1. ScInS2, (11-20) film, about 7 Å thick (on the ordered crystal's own axes): PBEsol lattice constant a 6.353 angstrom, b lattice parameter 7.712 angstrom, mean nearest-neighbour (NN) spacing 2.511 angstrom, z_max − z_min of the atomic positions 6.077 angstrom
2. Ruddlesden-Popper Sr2TiO4 [I4/mmm], Ce_Sr, 1 of 10 replaced: PBEsol lattice constant a 3.880 angstrom, unit cell dimension c 12.42 angstrom, doped-site bond distance d_avg, averaged over the 9 nearest neighbours 2.564 angstrom, ΔV_atom/V_atom -0.111 %
3. CsYSeTe [R3m]: r2SCAN lattice constant a 4.368 angstrom, unit cell dimension c 26.29 angstrom, mass per unit volume 4.913 g/cm^3, mean nearest-neighbour (NN) spacing 3.163 angstrom
4. ScZrN [P-6m2]: r2SCAN lattice constant a 3.188 angstrom, unit cell dimension c 10.85 angstrom, mass per unit volume 5.223 g/cm^3, mean nearest-neighbour (NN) spacing 2.368 angstrom
5. Mn2Al3Si3O11(OH)3 [P21/m]: AM05 lattice constant a 8.679 angstrom, b lattice parameter 5.763 angstrom, unit cell dimension c 9.664 angstrom, lattice angle β 109.42 degrees
6. ordered InAs0.8Sb0.2 [I-4m2]: r2SCAN lattice constant a 4.390 angstrom, unit cell dimension c 30.91 angstrom, mass per unit volume 5.549 g/cm^3, mean nearest-neighbour (NN) spacing 2.672 angstrom, shortest center-to-vertex distance in the Sb coordination polyhedron 2.791 angstrom, maximum first-shell bond length around antimony 2.791 angstrom
7. VCl3 [R-3]: PBE+D3 lattice constant a 5.934 angstrom, unit cell dimension c 17.341 angstrom [experiment: a = 6.045 Å (FeCl3 type, X-ray powder diffraction)]
8. Hf5Zn4Al [P4/mmm]: r2SCAN lattice constant a 3.241 angstrom, unit cell dimension c 16.97 angstrom, mass per unit volume 11.00 g/cm^3, mean nearest-neighbour (NN) spacing 2.840 angstrom